DFT results

FeCo7 (Pmm2, #25) by MACE-MPA-0 (machine-learned potential) -> unit-cell volume (Z = 1) 88.34 Å³
IrO3 (P6322) by DFT-PBEsol -> unit-cell volume (8 atoms) 83.13 Å³, volume per atom 10.39 Å³
NbVO3(OH) (P1) by r2SCAN+rVV10 -> unit-cell volume 138.9 Å³, number of atoms in the cell 14
Sr3Cu2Zn2As4 (P-3m1, #164) by DFT-PBEsol -> unit-cell volume (Z = 1) 240.2 Å³
PdPtHfS6 (P312, #149) by optB86b-vdW -> unit-cell volume 186.5 Å³, number of formula units Z 1
CoCu (P-6m2, #187) by PET-OMat-S (machine-learned potential) -> unit-cell volume 22.69 Å³, number of atoms in the cell 2, volume per atom 11.35 Å³
SrP2Se6 (C2/m, #12) by DFT-r2SCAN -> unit-cell volume (18 atoms) 542.5 Å³
cubic perovskite CsPbCl3 by PET-OMAD-S (machine-learned potential) -> unit-cell volume 177.2 Å³, number of atoms in the cell 5, volume per atom 35.44 Å³